Simulation summary

YB (R-3m) by isotropic Eliashberg theory in r²SCAN → superconducting critical temperature T<sub>c</sub> from the isotropic Eliashberg equations 4.2 K
AgIn3As2Te2 (P-4m2) by r²SCAN+rVV10 → mass per unit volume 5.80 g cm⁻³, signed distance to the hull of all other phases (positive above) 10 meV per atom, crystal binding energy relative to isolated atoms 3.11 eV per atom, DOS at E<sub>F</sub> 0.00 per eV per atom
AlCr<sub>2</sub>W (Imm2) by DFT-r2SCAN → principal EFG component V<sub>zz</sub> at the W site -9.56 ×10²¹ V/m², W quadrupolar asymmetry parameter η<sub>Q</sub> 0.85, principal EFG component V<sub>zz</sub> at the Al site 0.93 ×10²¹ V/m², Al quadrupolar asymmetry parameter η<sub>Q</sub> 0.28, modulus of the aluminum nuclear quadrupole coupling e²Qq/h 3.30 MHz, maximum aluminum nuclear quadrupole resonance (NQR) frequency 0.974 MHz
Pb3Bi(PO4)3 (Cc), (110) surface by DFT-r2SCAN → surface energy γ 0.58 J/m^2